Calculated properties

r2SCAN run on AlAuPt2 (space group P4/mmm, tetragonal) finished: Pt–Al nearest-neighbor distance = 2.77 Å, Pt–Au nearest-neighbor distance = 2.77 Å
r²SCAN+rVV10 run on Cs4I13OsPr6 (space group C2/m, monoclinic) finished: electron m* at 14° relative to the a–b plane normal = 2.9 m0, effective electron mass at 14° to the a direction = 5.3 m0, electron effective mass along the b axis = 5.9 m0
r2SCAN run on AuFe2Pd (space group P4/mmm, tetragonal) finished: magnitude of the Fe spin magnetic moment with spin-orbit coupling = 3.24 μB, magnitude of the Pd spin magnetic moment with spin-orbit coupling = 0.30 μB, net spin moment μ_S from a spin-orbit calculation = 6.65 μB per formula unit
r²SCAN+rVV10 and r²SCAN run on WMoTe2Se2 (space group P-6m2) finished: maximum TSM electromechanical coupling k² = 0.2 %, maximum effective transverse piezoelectric coefficient e_31,f = 0.19 C m⁻², energy harvesting figure of merit in the optimum orientation = 0.21 GPa
r2SCAN run on F6RuY (space group R-3, rhombohedral) finished: onset of opposite-spin states below the top of the valence band = 0.43 eV, absolute difference between majority- and minority-spin CBM energies = 1.40 eV
r²SCAN+rVV10 run on CuGaSe2 (101) [I-42d]/ZnGeAs2 (101) [I-42d] interface, coincidence cell 2 finished: W_sep = 0.79 J m⁻², minimum distance across the interface = 2.40 Å, potential step due to the interface dipole = -0.12 eV
r2SCAN run on Al3Ni5 (space group Pbam, orthorhombic) finished: Fermi-level DOS projected onto Ni 3d orbitals (per eV per Ni atom) = 0.58, Fermi-level DOS projected onto Al 3p orbitals (per eV per Al atom) = 0.27
r2SCAN run on Rh4SnZn3 (space group P4/mmm, tetragonal) finished: elastic stiffness constant C11 = 324 GPa, elastic stiffness constant C12 = 107 GPa, elastic stiffness constant C13 = 151 GPa, elastic stiffness constant C33 = 285 GPa, elastic stiffness constant C44 = 106 GPa, elastic stiffness constant C66 = 62.1 GPa
r2SCAN run on Sn2Zr (space group P6222, hexagonal) finished: ε_1 at 633 nm = 2.2, imaginary part of the dielectric function at 633 nm = 24
PET-OMat-S (machine-learned potential) run on Mg2Zn5Hg3S6Se4 (space group C2) finished: incompressibility = 54 GPa
r2SCAN run on NaAlSi (space group P4/nmm) finished: reflectance at 450 nm = 51 %, reflectance at 550 nm = 42 %, reflectance at 633 nm = 38 %, reflectance at 650 nm = 37 %
r2SCAN run on chalcopyrite zinc germanium diphosphide (space group I-42d, tetragonal), V_Ge^{×}, Ge-rich (remark: ends as P on Ge's site beside a vacancy of P) finished: change in net magnetisation = 0.0 μB